Simulation summary

We ran r²SCAN0 on Sr4Ca11CrO16 [I4/mmm] and found that its cell volume V is 919.7 Å³ and its number of formula units Z is 2. We ran LDA on L12 Ni₃Ge and found that its cell volume V (4 atoms) is 42.53 Å³. We ran r2SCAN on NiIr2O6 [P321] and found that its cell volume V (27 atoms) is 268.4 Å³. We ran r2SCAN on Cs₂PtP₆ [P-31m] and found that its cell volume V (Z = 1) is 261.0 Å³. When half-Heusler LiMgP [F-43m] is calculated with rSCAN, the cell volume V (12 atoms) is 214.8 Å³. When RhBiSb [P2₁/c] is calculated with r2SCAN, the cell volume V is 282.1 Å³ and the number of formula units Z is 4. When V2Ga5 [P4/mbm] is calculated with r²SCAN+rVV10, the cell volume V (Z = 2) is 213.8 Å³ and the volume per atom is 15.27 Å³. When Na2SiO3 [Cmc21] is calculated with vdW-DF2, the cell volume V is 319.9 Å³ and the number of formula units Z is 4. We ran r2SCAN on SrCa₂LaRu [P4/mmm] and found that its cell volume V is 182.3 Å³ and its number of formula units Z is 1. We ran r2SCAN on UAsP [P4/nmm] and found that its cell volume V is 123.8 Å³ and its number of atoms in the cell is 6. When TiReGe [P-62m] is calculated with r2SCAN, the cell volume V (9 atoms) is 134.8 Å³. When TaPbSe₂ [P-6m2] is calculated with PBE, the cell volume V (Z = 1) is 99.84 Å³. We ran SevenNet-l3i5 (machine-learned potential) on Ti₂N₂O [Cmc2₁] and found that its cell volume V is 335.3 Å³ and its number of formula units Z is 4. We ran rigid-ion Morse (force field) on SrCa₃Al₆O₁₃ [R3m] and found that its cell volume V (hexagonal axes, 69 atoms) is 1032 Å³. We ran r2SCAN on U₃AsP₃ [Cc] and found that its cell volume V (Z = 4) is 588.8 Å³. When CdCl2-type nickel(II) chloride is calculated with rev-vdW-DF2, the cell volume V (hexagonal axes, Z = 3) is 174.8 Å³. When TlO₂ [I4/mmm] is calculated with r2SCAN, the cell volume V is 78.90 Å³, the number of atoms in the cell is 6 and the volume per atom is 13.15 Å³. When CdHgSSe [R3m] is calculated with PBE+D3, the cell volume V (hexagonal axes) is 328.8 Å³ and the number of atoms in the cell is 12. We ran PBE on Y₄AsP₂ [P2/m] and found that its cell volume V (Z = 1) is 181.3 Å³. When Ag2InAsSe4 [I-4] is calculated with SevenNet-0+D3(BJ) (machine-learned potential), the cell volume V is 437.5 Å³ and the number of formula units Z is 2. When Ni5Pb [R32] is calculated with MACE-MPA-0 (machine-learned potential), the cell volume V (hexagonal axes) is 230.4 Å³ and the number of formula units Z is 3. We ran PBE+U on Y₂SbVO₇ [Imma] and found that its cell volume V is 551.8 Å³ and its number of atoms in the cell is 44. We ran PET-OMat-S (machine-learned potential) on PbSi₂Ge₃ [P3m1] and found that its cell volume V is 151.9 Å³ and its number of atoms in the cell is 6. We ran PBEsol on Ti₆VMoC₆N₂ [Pm] and found that its cell volume V is 153.8 Å³, its number of atoms in the cell is 16 and its volume per atom is 9.613 Å³.